DFT results

## ZnPd2Zr3 in P4/mmm, no. 123
DFT (r2SCAN) results
avg. Bader vol. (Zr): 15.4 Å^3
avg. Bader vol. (Pd): 22.7 Å^3
avg. Bader vol. (Zn): 19.3 Å^3

## Cs2Ce2Se5 in Cmce
r²SCAN+rVV10 results
formation energy: -1.8 eV/atom

## Cs3SiTe3 in C2/m, no. 12
r²SCAN+rVV10 results
nearest-neighbour Si–Si distance: 2.44 Å
closest Si–Te contact distance: 2.53 Å
closest Cs–Te contact distance: 3.70 Å

## AlZnBO4 in I-4, no. 82
DFT (r2SCAN) results
static dielectric constant ε_0: 7

## Y6TeO12 in R-3, at 300 K
DFT (r2SCAN) results
κ_lat (a axis): 5.8 W/(m K)
lattice thermal conductivity along the b axis: 5.8 W/(m K)
lattice part of the thermal conductivity along c: 7.6 W/(m K)

## cinnabar (HgS)
HSE06+D3 results
remark: doubtful: two programs disagree under rev-vdW-DF2
calculated band-gap energy: 2.6 eV
expt.: band gap = 2.1 eV (red HgS)

## rutile GeO2, pair made of a substitutional N impurity at the O site and a substitutional N impurity at the O site
hybrid DFT (HSE06) results
defect magnetic moment μ in the q = +3 state: 1 μB
defect magnetic moment μ in the q = +2 state: 0 μB
defect magnetic moment μ in the q = 0 state: 2 μB
defect magnetic moment μ in the q = -1 state: 1 μB
defect magnetic moment μ in the q = -2 state: 0 μB

## Y2NiRh3Ga4 in P-4m2
DFT (r2SCAN) results
bulk modulus K: 134 GPa

## Ba2GeO4 in P21/c, no. 14, interstitial O, at the chemical potential limit most favorable to the defect
r²SCAN with HSE06 band edges results
defect formation energy ΔH_D,q (q = +2, E_F = E_V): 0.49 eV
defect formation energy ΔH_D,q (q = +1, E_F = E_V): 1.11 eV
defect formation energy ΔH_D,q (q = 0, E_F = E_V): 2.21 eV
defect formation energy ΔH_D,q (q = -1, E_F = E_V): 4.70 eV
defect formation energy ΔH_D,q (q = -2, E_F = E_V): 7.38 eV

## NiFe3Zr2 in R-3m, no. 166
EAM (force field) results
remark: not the ground state
bulk modulus K: 191 GPa

## Sr3Li4Ge2N6 in C2/m, no. 12, hole transport
HSE06+SOC results
thermoelectric power at 900 K and a carrier density of 1e+18 cm⁻³: 735 μV/K
thermoelectric power at 900 K and a carrier density of 1e+19 cm⁻³: 536 μV/K
thermoelectric power at 900 K and a carrier density of 1e+20 cm⁻³: 340 μV/K
thermoelectric power at 900 K and a carrier density of 1e+21 cm⁻³: 158 μV/K

## Ga2InBSb4 in R3m, no. 160
hybrid DFT (HSE06) results
calculated band-gap energy: 0.0 eV